r2SCAN+rVV10 predicts that I4/mmm In(101) on R3c Ag3AsSe3(11-20) has a minimum distance across the interface d$_{min}$ of 2.78 Å and an interface dipole barrier of -0.933 eV.

r2SCAN+rVV10 gives PtSi(100) [Pnma] on a MoO$_3$(100) [Pnma] substrate a minimum distance across the interface d$_{min}$ of 1.60 Å and an interface dipole barrier of -1.47 eV.

r2SCAN+rVV10 predicts that ScPt$_3$(110) [Pm$\bar{3}$m] on a Sr$_2$Nb$_2$O$_7$(010) [Cmc2$_1$] substrate has a minimum distance across the interface d$_{min}$ of 2.06 Å and an interface dipole barrier of -0.17 eV.

r2SCAN+rVV10 predicts that Os(0001) [P6$_3$/mmc] on a Cu$_2$MgSiS$_4$(010) [Pmn2$_1$] substrate has a minimum distance across the interface d$_{min}$ of 2.44 Å and an interface dipole barrier of 0.968 eV.

r2SCAN+rVV10 gives TiRu(111) [Pm$\bar{3}$m] on a Bi$_2$Te$_2$Se(0001) [R$\bar{3}$m] substrate a minimum distance across the interface d$_{min}$ of 2.74 Å.

r2SCAN+rVV10 predicts that PtSi(100) [Pnma] on a BaZrO$_3$(100) [Pm$\bar{3}$m] substrate has a minimum distance across the interface d$_{min}$ of 1.68 Å and an interface dipole barrier of 2.14 eV.

r2SCAN+rVV10 gives ThP(100) [Fm$\bar{3}$m] on a TaN(11$\bar{2}$0) [P$\bar{6}$2m] substrate a minimum distance across the interface d$_{min}$ of 2.51 Å.

r2SCAN+rVV10 gives Cu$_2$GeTe$_3$(010) [Imm2] on an AlInAs$_2$(100) [P$\bar{4}$m2] [zincblende (110)] substrate a minimum distance across the interface d$_{min}$ of 2.34 Å and an interface dipole barrier of -0.55 eV.

r2SCAN+rVV10 gives LaPt$_2$(111) [Fd$\bar{3}$m] on an Al$_2$O$_3$(0001) [R$\bar{3}$c] substrate a minimum distance across the interface d$_{min}$ of 2.46 Å and an interface dipole barrier of 0.952 eV.

r2SCAN+rVV10 gives Ta$_2$Te$_3$(20$\bar{1}$) [C2/m] on a HfO$_2$(100) [P4$_2$/nmc] substrate a minimum distance across the interface d$_{min}$ of 2.92 Å and an interface dipole barrier of -0.14 eV.

r2SCAN+rVV10 predicts that P6322 Ni3N(10-11) on Fm-3m GeTe(110) has a minimum distance across the interface d$_{min}$ of 2.34 Å and an interface dipole barrier of -0.14 eV.

r2SCAN+rVV10 predicts that Ti(10$\bar{1}$0) [P6$_3$/mmc] on a CuBSe$_2$(110) [I$\bar{4}$2d] substrate has a minimum distance across the interface d$_{min}$ of 2.14 Å and an interface dipole barrier of -0.457 eV.

r2SCAN+rVV10 gives PdCoO$_2$(0001) [R$\bar{3}$m] on an Al$_2$O$_3$(0001) [R$\bar{3}$c] substrate a minimum distance across the interface d$_{min}$ of 2.29 Å and an interface dipole barrier of 1.58 eV.

r2SCAN+rVV10 predicts that IrGe(001) [Pnma] on a CdP$_2$(100) [Pna2$_1$] substrate has a minimum distance across the interface d$_{min}$ of 2.38 Å and an interface dipole barrier of 0.80 eV.

r2SCAN+rVV10 predicts that Pt$_2$Si(101) [I4/mmm] on a Ca$_2$GeO$_4$(101) [Pnma] substrate has a minimum distance across the interface d$_{min}$ of 1.66 Å and an interface dipole barrier of 2.50 eV.

r2SCAN+rVV10 predicts that CoSn$_2$(101) [I4/mcm] on a CaSb$_2$O$_6$(10$\bar{1}$2) [P$\bar{3}$1m] substrate has a minimum distance across the interface d$_{min}$ of 2.07 Å and an interface dipole barrier of -0.322 eV.

r2SCAN+rVV10 predicts that Al(100) [Fm$\bar{3}$m] on a BaHCl(001) [P4/nmm] substrate has a minimum distance across the interface d$_{min}$ of 2.82 Å and an interface dipole barrier of 0.226 eV.

r2SCAN+rVV10 predicts that Cu$_3$Au(110) [Pm$\bar{3}$m] on a GdAlO$_3$(001) [Pnma] substrate has a minimum distance across the interface d$_{min}$ of 1.88 Å and an interface dipole barrier of 0.18 eV.

r2SCAN+rVV10 gives Nb$_3$Se$_4$(10$\bar{1}$0) [P6$_3$/m] on a CaF$_2$(111) [Fm$\bar{3}$m] substrate a minimum distance across the interface d$_{min}$ of 2.15 Å and an interface dipole barrier of 0.807 eV.

r2SCAN+rVV10 gives Ti$_2$AlN(0001) [P6$_3$/mmc] on a BaMg$_2$As$_2$(0001) [P$\bar{3}$m1] substrate a minimum distance across the interface d$_{min}$ of 2.66 Å and an interface dipole barrier of 2.13 eV.

r2SCAN+rVV10 gives YSi$_2$(10$\bar{1}$0) [P6/mmm] on an In$_2$O$_3$(110) [Ia$\bar{3}$] substrate a minimum distance across the interface d$_{min}$ of 1.61 Å and an interface dipole barrier of 0.48 eV.

r2SCAN+rVV10 predicts that ZrO$_2$(11$\bar{1}$) [P2$_1$/c] on a SiC$_2$N$_4$(100) [Pn$\bar{3}$m] substrate has a minimum distance across the interface d$_{min}$ of 1.62 Å.

r2SCAN+rVV10 gives C2/m NbAs2(10-1) on I41md NbP(001), fit 2 a minimum distance across the interface d$_{min}$ of 2.59 Å.

r2SCAN+rVV10 gives IrO$_2$(100) [P4$_2$/mnm] on a ZnF$_2$(100) [P4$_2$/mnm] substrate, fit 4 a minimum distance across the interface d$_{min}$ of 1.94 Å and an interface dipole barrier of -0.237 eV.